Compound  Symmetry  Case  Method  Result
2H-CuFeO2  P63/mmc  at 600 K  r²SCAN+U  50% thermal conductivity accumulation frequency 70 cm⁻¹; 90% thermal conductivity accumulation frequency 207 cm⁻¹
AgInTeSe  I212121, no. 24  T/K = 300  r²SCAN+rVV10  50% thermal conductivity accumulation frequency 22 cm⁻¹; 90% thermal conductivity accumulation frequency 78 cm⁻¹
columbite-type MnTa2O6  -  T/K = 300  r²SCAN+U  50% thermal conductivity accumulation frequency 56 cm⁻¹; 90% thermal conductivity accumulation frequency 182 cm⁻¹
Dy2Co(SO4)2(TeO3)2  P-1  at 300 K  r²SCAN+U  50% thermal conductivity accumulation frequency 42 cm⁻¹
PtSe4  P21/c, no. 14  T/K = 600  r²SCAN+rVV10  50% thermal conductivity accumulation frequency 35 cm⁻¹; 90% thermal conductivity accumulation frequency 105 cm⁻¹
SrLaMgRuO6  Pc, no. 7  T/K = 600  r2SCAN meta-GGA  50% thermal conductivity accumulation frequency 53 cm⁻¹; 90% thermal conductivity accumulation frequency 228 cm⁻¹
CuIn2AsS2  I-4m2, no. 119  T/K = 300  r2SCAN meta-GGA  50% thermal conductivity accumulation frequency 32 cm⁻¹; 90% thermal conductivity accumulation frequency 65 cm⁻¹
NaAg3HfSe4  P-43m  at 300 K  r²SCAN+rVV10  50% thermal conductivity accumulation frequency 18 cm⁻¹; 90% thermal conductivity accumulation frequency 75 cm⁻¹
AgCd2GaSe4  I-42m, no. 121  T/K = 300  r²SCAN+rVV10  50% thermal conductivity accumulation frequency 20 cm⁻¹; 90% thermal conductivity accumulation frequency 70 cm⁻¹
GeSb  C2/m, no. 12  T/K = 300  r²SCAN+rVV10  50% thermal conductivity accumulation frequency 39 cm⁻¹; 90% thermal conductivity accumulation frequency 76 cm⁻¹
BaMgAsF  P4/nmm  at 300 K  r2SCAN meta-GGA  50% thermal conductivity accumulation frequency 55 cm⁻¹; 90% thermal conductivity accumulation frequency 224 cm⁻¹
Ca4BiAsO  I4mm, no. 107  T/K = 300  r2SCAN meta-GGA  50% thermal conductivity accumulation frequency 44 cm⁻¹; 90% thermal conductivity accumulation frequency 216 cm⁻¹
Si2BP  I-42d, no. 122  T/K = 300  r2SCAN meta-GGA  50% thermal conductivity accumulation frequency 128 cm⁻¹; 90% thermal conductivity accumulation frequency 254 cm⁻¹
CeCr(BO3)2  R-3, no. 148  T/K = 300  r²SCAN+U  50% thermal conductivity accumulation frequency 64 cm⁻¹; 90% thermal conductivity accumulation frequency 248 cm⁻¹
GeIrTe  P21/c, no. 14  T/K = 600  r2SCAN meta-GGA  50% thermal conductivity accumulation frequency 63 cm⁻¹; 90% thermal conductivity accumulation frequency 128 cm⁻¹
Mg2Cr3VS8  R-3m, no. 166  T/K = 300  r2SCAN meta-GGA  50% thermal conductivity accumulation frequency 53 cm⁻¹; 90% thermal conductivity accumulation frequency 165 cm⁻¹